Crystal & Symmetry & Case & Method & Remark & Result \\
\hline
hexagonal IrCo5 & P-62m & - & DFT-r2SCAN & metallic, and in good metals electrons carry most of the heat & B/G 2.43; longitudinal elastic wave velocity (v_l) 5.67 km s⁻¹; S-wave velocity V_S 2.92 km s⁻¹; average sound speed v_avg 3.27 km s⁻¹; characteristic Debye temperature Θ 432 K; minimum lattice contribution to the thermal conductivity 1.3 W/mK \\
orthorhombic TaSeS2 & Pnma & - & DFT-r2SCAN & - & Im ε_inter at ħω = 0.5 eV 13; Im ε_inter at ħω = 0.75 eV 7.4; Im ε_inter at ħω = 1 eV 9.0; Im ε_inter at ħω = 1.25 eV 9.3; Im ε_inter at ħω = 1.5 eV 5.3; Im ε_inter at ħω = 2 eV 4.6 \\
TaW2Rh & Fm-3m & - & DFT (LDA) & - & calculated E_g 0.00 eV \\
6H-perovskite Ru2NiBa3O9 & - & - & r²SCAN+U & - & avg. Bader charge (Ba) 1.62 e; avg. Bader charge (Ni) 1.41 e; avg. Bader charge (Ru) 2.01 e; avg. Bader charge (O) -1.14 e \\
LiSr3As2H & Pnma & at 600 K & DFT-r2SCAN & - & phonon frequency at which cumulative κ_lat reaches 50% of the total 51 cm-1; phonon frequency at which cumulative κ_lat reaches 90% of the total 109 cm-1 \\
SrPr2Lu2O7 & P21 & - & r²SCAN, without spin-orbit coupling, averaged at 300 K, over all directions & - & ⟨m_h*⟩ 2.14 m_0 \\
Er2SiO5 & P21/c & at 300 K & DFT-r2SCAN & - & phonon frequency at which cumulative κ_lat reaches 50% of the total 57 cm-1; phonon frequency at which cumulative κ_lat reaches 90% of the total 191 cm-1 \\
tetragonal PdWTi2 & P4/mmm & - & DFT-r2SCAN & - & minimum titanium–palladium bond distance d_min 2.72 Å; minimum titanium–tungsten bond distance d_min 2.72 Å \\
tetragonal AuPdYSi2 & I-4m2 & - & PBEsol + spin-orbit coupling & - & electrical resistivity along the a axis at 300 K 17 μΩ-cm; ρ (I ∥ c) at 300 K 9.1 μΩ-cm \\
hexagonal Ag3BaTe3 & P63/m & - & DFT-r2SCAN & - & shear modulus G 7 GPa; elastic modulus (E) 19 GPa \\
cubic RuTiSr2O6 & Fm-3m & - & MACE-MPA-0 (machine-learned potential) & - & bulk modulus 161 GPa \\
monoclinic Pt2AgS4 & P2/m & p-type conduction & r²SCAN + spin-orbit coupling & The undoped crystal's own electrons and holes change the coefficient by 10 μV/K or more up to 10¹⁸ per cm³ at 600 K and up to 10¹⁹ at 900 K, and the second set's often at heavier doping and lower temperature too. Those values, of which some even have their sign reversed, hang on the gap, and on giving electrons and holes the same relaxation time. r2SCAN usually makes a gap too narrow. HSE06 gives these bands a gap of 1.12 eV & maximum PF/τ at 300 K 5.0 ×10¹⁰ W/(m K² s); maximum PF/τ at 600 K 12 ×10¹⁰ W/(m K² s); maximum PF/τ at 900 K 17 ×10¹⁰ W/(m K² s) \\
triclinic AuHgAg2Cl6 & P1 & - & r²SCAN+rVV10 & - & E(VB) − E(VB−1) in the spin channel of the valence-band maximum 0.31 eV \\
trigonal IrAgK2Cl6 & P-3m1 & uniaxially strained by +0.5% along [1-100] & DFT-HSE06 & - & volume per atom 29.1 Å^3/atom \\
Cmcm ZrSi2(021) on Pnma ThS2(001) & - & - & r²SCAN+rVV10 & - & minimum distance across the interface d_min 2.20 Å; interfacial dipole shift 1.03 eV \\
monoclinic Au5Rh2La4 & P2/m & - & DFT-r2SCAN & - & real permittivity ε′ at 633 nm 0.45; dielectric loss factor ε″ at 633 nm wavelength 16 \\